* SrMg2Pt [Cmcm], (001) surface, 8.1 Å film: r2SCAN meta-GGA density of states within about 0.2 eV of the Fermi level 0.548 states/eV per atom